We ran revTPSS on GeTiO2Se [Pmm2] and found that its volume of the unit cell (Z = 1) is 77.54 Å³.

When Hf2Co3GeSi3 [Amm2] is calculated with MACE-MPA-0 (machine-learned potential), the volume of the unit cell is 253.7 Å³ and the number of atoms in the cell is 18.

We ran r2SCAN+rVV10 on SrIn2Se2S2 [Cccm] and found that its volume of the unit cell is 765.8 Å³ and its number of atoms in the cell is 28.

When Li4Sn3V5O16 [P1] is calculated with r2SCAN+U, the volume of the unit cell is 302.4 Å³, the number of formula units Z is 1 and the volume per atom is 10.80 Å³.

We ran DFT-r2SCAN on CrRu3 [Pm-3m] (remark: doubtful: the cells may be in different spin or electronic states, so their differences needn't come from the stated change) and found that its volume of the unit cell is 52.40 Å³ and its number of atoms in the cell is 4.

When VWIr2 [Imma] is calculated with DFT-HSE06, the volume of the unit cell (16 atoms) is 227.2 Å³ and the volume per atom is 14.20 Å³.

When zinc-blende indium monoarsenide is calculated with DFT-PBE, the volume of the unit cell is 238.7 Å³ and the number of formula units Z is 4.

When Ba2SrAlO [P4/mmm] is calculated with DFT-r2SCAN, the volume of the unit cell is 155.4 Å³, the number of formula units Z is 1 and the volume per atom is 31.07 Å³.

When InGaTe2 [R3m] is calculated with PBE+D3(BJ), the volume of the unit cell (hexagonal axes) is 388.4 Å³, the number of atoms in the cell is 12 and the volume per atom is 32.37 Å³.

When PbBi2TiO6 [R3] is calculated with DFT (LDA), the volume of the unit cell (hexagonal axes) is 438.3 Å³, the number of atoms in the cell is 30 and the volume per atom is 14.61 Å³.

We ran DFT-r2SCAN on Sr4PtTi3O12 [P4/mnc] and found that its volume of the unit cell is 479.6 Å³ and its number of atoms in the cell is 40.

We ran DFT-r2SCAN on cadmium(II) selenide (CdSe) [Fm-3m] and found that its volume of the unit cell (Z = 4) is 184.3 Å³ and its volume per atom is 23.04 Å³.

When Ag2CuPO4 [P1] is calculated with DFT-r2SCAN, the volume of the unit cell (8 atoms) is 101.8 Å³.

We ran r2SCAN+rVV10 on ZrAg4As3 [P21/m] and found that its volume of the unit cell is 1471 Å³, its number of atoms in the cell is 80 and its volume per atom is 18.39 Å³.

We ran DFT-PBE on Nd3NiGa10 [Pmmm] and found that its volume of the unit cell is 280.7 Å³, its number of atoms in the cell is 14 and its volume per atom is 20.05 Å³.

When CeIrAl4Si2 [P4/mmm] is calculated with DFT-r2SCAN, the volume of the unit cell is 143.8 Å³ and the number of atoms in the cell is 8.

When Mg2HgMnTe4 [P3m1] is calculated with DFT-r2SCAN (remark: not the ground state), the volume of the unit cell is 270.5 Å³, the number of atoms in the cell is 8 and the volume per atom is 33.81 Å³.

When Cd6SeS2Te3 [P31m] is calculated with Stillinger-Weber (force field), the volume of the unit cell (12 atoms) is 355.9 Å³ and the volume per atom is 29.66 Å³.

We ran HISS on CuYGe [P63mc] and found that its volume of the unit cell is 114.6 Å³, its number of atoms in the cell is 6 and its volume per atom is 19.09 Å³.

When SrTiO3 [R3m] is calculated with SevenNet-0+D3(BJ) (machine-learned potential), the volume of the unit cell (hexagonal axes) is 180.5 Å³ and the number of atoms in the cell is 15.

We ran rev-vdW-DF2 on germanium monohydride (GeH) [R-3m] and found that its volume of the unit cell (hexagonal axes) is 204.9 Å³ and its number of atoms in the cell is 12.

We ran SOGGA on Al2NAs [R-3m] and found that its volume of the unit cell (hexagonal axes, Z = 6) is 362.0 Å³.

When Sc5Ag4Ga [P4/mmm] is calculated with DFT-r2SCAN, the volume of the unit cell (Z = 1) is 196.8 Å³.

When Al3PSb2 [I-4m2] is calculated with DFT-PBEsol, the volume of the unit cell is 311.3 Å³ and the number of atoms in the cell is 12.

We ran DFT-PBE on ZrTiN2 [P4/mmm] and found that its volume of the unit cell is 44.03 Å³ and its number of formula units Z is 1.

We ran SevenNet-l3i5 (machine-learned potential) on sodium ozonide (NaO3) [I4/mcm] and found that its volume of the unit cell is 408.9 Å³ and its number of atoms in the cell is 32.

We ran r2SCAN+rVV10 on PdAuO2 [C2/m] and found that its volume of the unit cell is 218.7 Å³ and its number of atoms in the cell is 16.

We ran PET-OMAD-S (machine-learned potential) on Sr4As2ClBr [P2/m] and found that its volume of the unit cell is 248.9 Å³ and its number of formula units Z is 1.

When Sc2Al3AgSe8 [Imm2] is calculated with r2SCAN+D3(BJ)-ATM, the volume of the unit cell (28 atoms) is 643.3 Å³ and the volume per atom is 22.97 Å³.

When CaZnAl [C2/m] is calculated with DFT-HSE06, the volume of the unit cell is 264.9 Å³ and the number of atoms in the cell is 12.

We ran DFT-PBEsol on MnCu4Zn5 [P4/mmm] and found that its volume of the unit cell is 124.2 Å³ and its number of atoms in the cell is 10.

We ran PET-OMAD-S (machine-learned potential) on SnCdSeTe [P4/mmm] and found that its volume of the unit cell is 106.3 Å³ and its number of formula units Z is 1.